Computed values

We ran r2SCAN on TiZnCu2S4 (space group #121) and found that its Pugh's ratio B/G is 3.54, its longitudinal wave velocity is 5.34 km s⁻¹, its transverse sound velocity is 2.42 km s⁻¹, its mean acoustic wave velocity is 2.73 km s⁻¹, its TD is 305 K and its minimum lattice thermal conductivity is 0.80 W m⁻¹ K⁻¹.
We ran r2SCAN on AgGe2AsS6 (space group #15) and found that its Pugh's ratio B/G is 2.16, its longitudinal wave velocity is 3.73 km s⁻¹, its transverse sound velocity is 1.99 km s⁻¹, its mean acoustic wave velocity is 2.23 km s⁻¹, its TD is 235 K and its minimum lattice thermal conductivity is 0.54 W m⁻¹ K⁻¹.
When NiFe2Y (space group #166) is calculated with r2SCAN (remark: metallic, and in good metals electrons carry most of the heat), the Pugh's ratio B/G is 2.41, the longitudinal wave velocity is 4.97 km s⁻¹, the transverse sound velocity is 2.57 km s⁻¹, the mean acoustic wave velocity is 2.87 km s⁻¹, the TD is 344 K and the minimum lattice thermal conductivity is 0.91 W m⁻¹ K⁻¹.
We ran r2SCAN on AlZn2Y2 (space group #65) (remark: metallic, and in good metals electrons carry most of the heat) and found that its Pugh's ratio B/G is 1.78, its longitudinal wave velocity is 4.83 km s⁻¹, its transverse sound velocity is 2.74 km s⁻¹, its mean acoustic wave velocity is 3.05 km s⁻¹, its TD is 327 K and its minimum lattice thermal conductivity is 0.75 W m⁻¹ K⁻¹.
When TmCsSiS4 (space group #19) is calculated with r2SCAN+rVV10, the Pugh's ratio B/G is 1.92, the longitudinal wave velocity is 3.48 km s⁻¹, the transverse sound velocity is 1.93 km s⁻¹, the mean acoustic wave velocity is 2.15 km s⁻¹, the TD is 216 K and the minimum lattice thermal conductivity is 0.47 W m⁻¹ K⁻¹.
When Fe2Te3S (space group #6) is calculated with r2SCAN (remark: metallic, and in good metals electrons carry most of the heat), the Pugh's ratio B/G is 1.66, the longitudinal wave velocity is 3.47 km s⁻¹, the transverse sound velocity is 2.01 km s⁻¹, the mean acoustic wave velocity is 2.23 km s⁻¹, the TD is 232 K and the minimum lattice thermal conductivity is 0.51 W m⁻¹ K⁻¹.
When Ga12TiY3 (space group #123) is calculated with r2SCAN (remark: metallic, and in good metals electrons carry most of the heat), the Pugh's ratio B/G is 2.03, the longitudinal wave velocity is 4.44 km s⁻¹, the transverse sound velocity is 2.42 km s⁻¹, the mean acoustic wave velocity is 2.70 km s⁻¹, the TD is 306 K and the minimum lattice thermal conductivity is 0.75 W m⁻¹ K⁻¹.
We ran r2SCAN+rVV10 on C32H36FeN4 (space group #2) and found that its Pugh's ratio B/G is 2.80, its longitudinal wave velocity is 3.74 km s⁻¹, its transverse sound velocity is 1.84 km s⁻¹, its mean acoustic wave velocity is 2.06 km s⁻¹, its TD is 303 K and its minimum lattice thermal conductivity is 1.0 W m⁻¹ K⁻¹.